1. tetragonal FeCaC (P4/nmm, no. 129): r2SCAN unit-cell edge length a 3.451 Å, c lattice constant 8.089 Å, calculated density 3.722 g cm⁻³, average nearest-neighbour interatomic distance 2.238 Å
2. anti-Ruddlesden-Popper Sr4Sb2O (I4/mmm): r2SCAN+rVV10 (remark: has imaginary modes) phonon ω_min (imaginary modes negative) -32 cm^-1, highest phonon frequency ω_max 405 cm^-1, frequency of the highest longitudinal optical (LO) mode at the Γ point 348 cm^-1
3. monoclinic In3LaS6 (P2_1/m, no. 11): r2SCAN+rVV10 calculated density 5.03 g cm⁻³, decomposition energy ΔEd (compound minus competing phases) 17 meV atom⁻¹, cohesive energy of the solid 4.27 eV per atom [lab value: In3LaS6 (orthorhombic, Pbam): density = 4.1 g/cm³ (directly measured density)]
4. monoclinic SnGa2Pt3 (P2_1/m, no. 11), Sn-119 Moessbauer spectrometry: r2SCAN Sn isomer shift relative to CaSnO3 or SnO2 1.73 mm/s, electric quadrupole splitting at the tin nucleus -0.43 mm/s, electric field gradient Vzz at Sn 5.18 ×10²¹ V/m², EFG asymmetry parameter η at the Sn site 0.23
5. monoclinic Sc2I3Br (C2/m, no. 12): r2SCAN+rVV10 net magnetization 0.00 Bohr magnetons per atom
6. tungstenite (tungsten disulfide) (P6_3/mmc, no. 194), +3% uniaxial deformation along [11-20]: r2SCAN+D3(BJ) strain averaged over the two transverse directions -0.560 %
7. rutile iridium oxide: r2SCAN (remark: metallic, and in good metals electrons carry most of the heat) carrier thermal conductivity at 300 K according to the Wiedemann–Franz law 85 W m⁻¹ K⁻¹, B/G 2.75, longitudinal wave velocity 6.16 km s⁻¹, shear wave velocity 3.05 km s⁻¹, Debye velocity 3.42 km s⁻¹, Debye characteristic temperature 464 K, lower limit of lattice thermal conductivity 1.4 W m⁻¹ K⁻¹
8. orthorhombic AlRbCs2As2 (Ibam, no. 72): r2SCAN+rVV10 electric field gradient Vzz at Cs -10.6 ×10²¹ V/m², EFG asymmetry parameter η at the Cs site 0.93, Cs quadrupolar coupling constant CQ (absolute value) 0.877 MHz, maximum cesium nuclear quadrupole resonance (NQR) frequency 0.170 MHz, electric field gradient Vzz at Rb -10.7 ×10²¹ V/m², EFG asymmetry parameter η at the Rb site 0.15
9. rock salt manganese mononitride: r2SCAN mean linear expansion coefficient α at 1000 K 11.9 ×10⁻⁶ K⁻¹, mean linear expansion coefficient α at 1300 K 12.1 ×10⁻⁶ K⁻¹
10. rhombohedral PuMnCa2O6 (R-3, no. 148): r2SCAN+U calculated Eg 0.79 eV
11. monoclinic EuBS3O12 (C2/c, no. 15): r2SCAN mean Bader charge on europium atoms 2.33 e, mean Bader charge on boron atoms 2.46 e, mean Bader charge on sulfur atoms 4.12 e, mean Bader charge on oxygen atoms -1.43 e
12. tetragonal MgCa5 (P4/mmm, no. 123): r2SCAN bulk modulus B0 20 GPa
13. BaHo4Si5O17 (P21/m): r2SCAN CBM effective mass 0.48 m_0
14. rhombohedral GaLaTe2 (R-3m, no. 166): r2SCAN+rVV10 rate of change of the band gap with pressure -192 meV/GPa, calculated dE_g/d ln V 6.20 eV, calculated slope of the minimum direct gap vs. ln(V/V0) 3.62 eV, bulk modulus (K) 32.3 GPa
15. tetragonal Cu3Ag5 (P4/mmm, no. 123): PBEsol formation energy from the elements 0.04 eV per atom
16. KRbCu2C4 (P4/mmm), 1 + 1 superlattice: r2SCAN volume per atom 23.7 Å^3/atom
17. orthorhombic Be3Mg2S4Se (Imm2, no. 44): r2SCAN volume per atom 18.0 Å^3/atom
18. tetragonal Ag3PdBa2Sb4 (P-4m2, no. 115): OFR2 (remark: doubtful) density of states within about 0.4 eV of the Fermi energy 0.401 states/eV per atom
19. orthorhombic YNiO3 (yttrium nickelate) (Pnma, no. 62): r2SCAN energy above the convex hull 0.0 meV atom⁻¹, cohesive energy of the solid 5.98 eV per atom, calculated density 6.19 g cm⁻³
20. monoclinic SnTi2S4 (C2/m, no. 12): r2SCAN formation energy from the elements -1.25 eV per atom
21. junction between Ga0.5625Al0.4375N and Ga0.25Al0.75N, strained to GaN (0001): HSE06 + SOC conduction-band offset (Ga0.25Al0.75N minus Ga0.5625Al0.4375N) 0.401 eV, calculated energy gap of Ga0.5625Al0.4375N 4.003 eV, calculated energy gap of Ga0.25Al0.75N 4.544 eV
22. K3Nb3O6(BO3)2 (P-62m): r2SCAN electron density-of-states effective mass 0.66 m_0, Nc at 300 K 1.3e+19 cm^-3, energy difference between the first and second conduction bands 0.41 eV, hole eff. mass 5.8 m_0, valence band DOS mass 14 m_0, Nv at 300 K 1.2e+21 cm^-3
23. tetragonal UKO2S (P4mm, no. 99): r2SCAN energy above the convex hull 38 meV atom⁻¹, cohesive energy of the solid 5.67 eV per atom, calculated density 5.78 g cm⁻³, energy of formation including the spin-orbit interaction -2.709 eV per atom
24. AgCoSe4 (P2/m): r2SCAN unscreened plasma frequency 1.52 eV, √⟨v_F²⟩ 2.97 ×10⁵ m/s, ρ0λ product 67.6 ×10⁻¹⁶ Ω m², lowest free-carrier plasma energy 0.74 eV, maximum Drude plasma frequency 1.84 eV, product of resistivity and electron mean free path along the most favourable axis 47.4 ×10⁻¹⁶ Ω m²
25. orthorhombic AuPtSr3 (Cmmm, no. 65): r2SCAN reflectance (λ = 450 nm) 27 %, reflectance (λ = 550 nm) 56 %, reflectance (λ = 633 nm) 56 %, reflectance (λ = 650 nm) 55 %
26. orthorhombic Co2NbZr2 (Immm, no. 71): LDA density of states within about 0.2 eV of the Fermi energy 0.921 states/eV per atom
27. orthorhombic CrMgB14 (Imma, no. 74): r2SCAN electric field gradient Vzz at Mg 1.58 ×10²¹ V/m², EFG asymmetry parameter η at the Mg site 0.81, Mg quadrupolar coupling constant CQ (absolute value) 7.61 MHz, maximum magnesium nuclear quadrupole resonance (NQR) frequency 2.08 MHz, electric field gradient Vzz at Cr -5.52 ×10²¹ V/m², EFG asymmetry parameter η at the Cr site 0.28
28. triclinic ErPSe4 (P-1, no. 2): r2SCAN+rVV10 mean Bader charge on erbium atoms 1.90 e, mean Bader charge on phosphorus atoms 0.51 e, mean Bader charge on selenium atoms -0.60 e
29. trigonal PtNiSr2O6 (P-3m1, no. 164): DD-PBE0 calculated Eg 2.41 eV
30. ScNiSi (Pnma): r2SCAN bulk resistivity times mean free path along the axis where the product is largest 37.4 ×10⁻¹⁶ Ω m²
31. chalcopyrite silver gallium sulfide: HSE06+D3 formation energy from the elements -0.63 eV per atom [lab value: formation enthalpy = -302.8 kJ/mol (298 K, EMF)]
32. tetragonal TiPdBa2O5 (P4/mmm, no. 123): r2SCAN+rVV10 net magnetization 0.00 Bohr magnetons per atom